First-principles data

Q: What does r2SCAN give for G-phase Ti6Ni16Si7?
A: The minimum nickel–silicon bond distance d_min is 2.26 angstrom and the minimum titanium–nickel bond distance d_min is 2.63 angstrom.

Q: What does r²SCAN+rVV10 give for C9H10O4 [P2_1]?
A: The minimum hydrogen–oxygen bond distance d_min is 0.99 angstrom, the minimum carbon–hydrogen bond distance d_min is 1.08 angstrom and the minimum carbon–oxygen bond distance d_min is 1.22 angstrom.

Task: estimate the r²SCAN+rVV10 result for C10H11ClCuN4O [P-1].
Answer: minimum oxygen–hydrogen bond distance d_min 0.99 angstrom, minimum carbon–hydrogen bond distance d_min 1.08 angstrom, minimum carbon–nitrogen bond distance d_min 1.29 angstrom, N–N nearest-neighbor distance 1.34 angstrom, minimum copper–nitrogen bond distance d_min 1.95 angstrom and minimum hydrogen–chlorine bond distance d_min 2.09 angstrom

Q: What does r²SCAN+U give for Ba4SrPu3O12 [C2/m]?
A: The minimum plutonium–oxygen bond distance d_min is 2.03 angstrom, the minimum strontium–oxygen bond distance d_min is 2.39 angstrom and the minimum barium–oxygen bond distance d_min is 2.79 angstrom.

Q: What does r2SCAN give for BaCa4Ag2 [P2_1/m]?
A: The minimum calcium–silver bond distance d_min is 3.10 angstrom and the minimum barium–silver bond distance d_min is 3.38 angstrom.

Q: What does r²SCAN+rVV10 give for Tl2NbBr4F2 [I4/mmm]?
A: The minimum niobium–fluorine bond distance d_min is 1.89 angstrom, the minimum niobium–bromine bond distance d_min is 2.63 angstrom and the minimum thallium–bromine bond distance d_min is 3.40 angstrom.

Task: estimate the r2SCAN result for Li3NpPu2Se6 [C2/m].
Answer: minimum lithium–selenium bond distance d_min 2.87 angstrom, minimum plutonium–selenium bond distance d_min 2.92 angstrom and minimum neptunium–selenium bond distance d_min 2.93 angstrom

Q: What does r²SCAN+rVV10 give for Y2GeSb [Cmcm]?
A: The Ge–Ge nearest-neighbor distance is 2.86 angstrom and the minimum yttrium–antimony bond distance d_min is 2.97 angstrom.

Q: What does r2SCAN give for NiAs-type NiSb?
A: The Ni–Ni nearest-neighbor distance is 2.56 angstrom and the minimum nickel–antimony bond distance d_min is 2.61 angstrom.

Q: What does r2SCAN give for Hf2Mo3Al4 [Fmmm]?
A: The Al–Al nearest-neighbor distance is 2.58 angstrom, the Mo–Mo nearest-neighbor distance is 2.59 angstrom and the minimum hafnium–aluminum bond distance d_min is 3.01 angstrom.

Task: estimate the r²SCAN+rVV10 result for Ba2La4As3N2 [I4/mmm].
Answer: minimum lanthanum–nitrogen bond distance d_min 2.48 angstrom, minimum barium–nitrogen bond distance d_min 2.66 angstrom and minimum lanthanum–arsenic bond distance d_min 3.20 angstrom

Q: What does r2SCAN give for NaCu2AcF8 [I422]?
A: The minimum copper–fluorine bond distance d_min is 1.89 angstrom, the minimum sodium–fluorine bond distance d_min is 2.45 angstrom and the minimum actinium–fluorine bond distance d_min is 2.50 angstrom.